With r2SCAN meta-GGA, we obtain for Na3SnSi3O9F (C2/m) a one-dimensional r.m.s. amplitude of vibration of sodium atoms at 298 K of 0.127 Å, a one-dimensional r.m.s. amplitude of vibration of tin atoms at 298 K of 0.068 Å, a one-dimensional r.m.s. amplitude of vibration of silicon atoms at 298 K of 0.076 Å, a one-dimensional r.m.s. amplitude of vibration of oxygen atoms at 298 K of 0.103 Å and a one-dimensional r.m.s. amplitude of vibration of fluorine atoms at 298 K of 0.125 Å.
With r2SCAN meta-GGA, we obtain for L12 ScIr3 (Pm-3m) a one-dimensional r.m.s. amplitude of vibration of scandium atoms at 298 K of 0.069 Å and a one-dimensional r.m.s. amplitude of vibration of iridium atoms at 298 K of 0.061 Å.
With r2SCAN meta-GGA, we obtain for LaY7O12 (I212121) a one-dimensional r.m.s. amplitude of vibration of lanthanum atoms at 298 K of 0.066 Å, a one-dimensional r.m.s. amplitude of vibration of yttrium atoms at 298 K of 0.064 Å and a one-dimensional r.m.s. amplitude of vibration of oxygen atoms at 298 K of 0.077 Å.
Calculations on SrCa2As2 (P-3m1) with r²SCAN+rVV10 yield a one-dimensional r.m.s. amplitude of vibration of strontium atoms at 298 K of 0.111 Å, a one-dimensional r.m.s. amplitude of vibration of calcium atoms at 298 K of 0.107 Å and a one-dimensional r.m.s. amplitude of vibration of arsenic atoms at 298 K of 0.102 Å.
With r2SCAN meta-GGA, we obtain for Mn2CoSn (Imm2) a one-dimensional r.m.s. amplitude of vibration of manganese atoms at 298 K of 0.087 Å, a one-dimensional r.m.s. amplitude of vibration of cobalt atoms at 298 K of 0.089 Å and a one-dimensional r.m.s. amplitude of vibration of tin atoms at 298 K of 0.080 Å.
With r2SCAN meta-GGA, we obtain for Gd3Ga5O12 (Ia-3d) a one-dimensional r.m.s. amplitude of vibration of gadolinium atoms at 298 K of 0.063 Å, a one-dimensional r.m.s. amplitude of vibration of gallium atoms at 298 K of 0.062 Å and a one-dimensional r.m.s. amplitude of vibration of oxygen atoms at 298 K of 0.071 Å.
With r²SCAN+rVV10, we obtain for CuAuF5 (C2/c) a one-dimensional r.m.s. amplitude of vibration of copper atoms at 298 K of 0.123 Å, a one-dimensional r.m.s. amplitude of vibration of gold atoms at 298 K of 0.119 Å and a one-dimensional r.m.s. amplitude of vibration of fluorine atoms at 298 K of 0.147 Å.
Calculations on Zn2InCr3S8 (R-3m) with r2SCAN meta-GGA yield a one-dimensional r.m.s. amplitude of vibration of zinc atoms at 298 K of 0.092 Å, a one-dimensional r.m.s. amplitude of vibration of indium atoms at 298 K of 0.091 Å, a one-dimensional r.m.s. amplitude of vibration of chromium atoms at 298 K of 0.074 Å and a one-dimensional r.m.s. amplitude of vibration of sulfur atoms at 298 K of 0.080 Å.
With r2SCAN meta-GGA, we obtain for YAgGe (F-43m) a one-dimensional r.m.s. amplitude of vibration of yttrium atoms at 298 K of 0.101 Å, a one-dimensional r.m.s. amplitude of vibration of silver atoms at 298 K of 0.107 Å and a one-dimensional r.m.s. amplitude of vibration of germanium atoms at 298 K of 0.089 Å.
Calculations on K8SnSb4 (Fd-3m) with r²SCAN+rVV10 yield a one-dimensional r.m.s. amplitude of vibration of potassium atoms at 298 K of 0.168 Å, a one-dimensional r.m.s. amplitude of vibration of tin atoms at 298 K of 0.119 Å and a one-dimensional r.m.s. amplitude of vibration of antimony atoms at 298 K of 0.132 Å.
With r2SCAN meta-GGA, we obtain for MgAl2O4 (Cmcm) a one-dimensional r.m.s. amplitude of vibration of magnesium atoms at 298 K of 0.077 Å, a one-dimensional r.m.s. amplitude of vibration of aluminum atoms at 298 K of 0.056 Å and a one-dimensional r.m.s. amplitude of vibration of oxygen atoms at 298 K of 0.061 Å.
With r²SCAN+rVV10, we obtain for Bi2Se3 (P-3m1) a one-dimensional r.m.s. amplitude of vibration of bismuth atoms at 298 K of 0.112 Å and a one-dimensional r.m.s. amplitude of vibration of selenium atoms at 298 K of 0.106 Å.
Calculations on zinc-blende CdTe with r²SCAN+rVV10 yield a one-dimensional r.m.s. amplitude of vibration of cadmium atoms at 298 K of 0.158 Å and a one-dimensional r.m.s. amplitude of vibration of tellurium atoms at 298 K of 0.136 Å.
With r2SCAN meta-GGA, we obtain for MgAg2In (Fm-3m) a one-dimensional r.m.s. amplitude of vibration of magnesium atoms at 298 K of 0.133 Å, a one-dimensional r.m.s. amplitude of vibration of silver atoms at 298 K of 0.151 Å and a one-dimensional r.m.s. amplitude of vibration of indium atoms at 298 K of 0.129 Å.
Calculations on MgTiNi2Sb2 (I-42d) with r2SCAN meta-GGA yield a one-dimensional r.m.s. amplitude of vibration of magnesium atoms at 298 K of 0.085 Å, a one-dimensional r.m.s. amplitude of vibration of titanium atoms at 298 K of 0.068 Å, a one-dimensional r.m.s. amplitude of vibration of nickel atoms at 298 K of 0.071 Å and a one-dimensional r.m.s. amplitude of vibration of antimony atoms at 298 K of 0.065 Å.
Calculations on CsCl-type CsAu (Pm-3m) with r2SCAN meta-GGA yield a one-dimensional r.m.s. amplitude of vibration of cesium atoms at 298 K of 0.177 Å and a one-dimensional r.m.s. amplitude of vibration of gold atoms at 298 K of 0.203 Å.